First-principles data

| Compound | Space group | System | Theory | Remark | Electron effective mass [m₀] |
|---|---|---|---|---|---|
| C₂H₃AgN₆O₂ | P2₁/c | - | r²SCAN+rVV10 | - | 3.30 |
| FePSe | P21/c | +1.5% uniaxial strain along [001], other dimensions held | r2SCAN | doubtful: the gap is so narrow that the bands may be inverted | 1.78 |
| Ca₆Se₃S₂ | C2/m | - | r2SCAN | doubtful | 0.60 |
| K₂PdC₂ | P3̄m1 | - | r2SCAN | - | 0.43 |
| C₁₄H₁₂ClN₅ | P1̄ | - | r²SCAN+rVV10 | - | 14.00 |
| Ba₄SeS₃ | Cmmm | - | r²SCAN+rVV10 | - | 0.44 |
| SrCrO4 | I41/amd | - | r2SCAN | - | 1.47 |
| Sr₆InCr(BO₃)₆ | R3̄ | - | r²SCAN+U | - | 11.00 |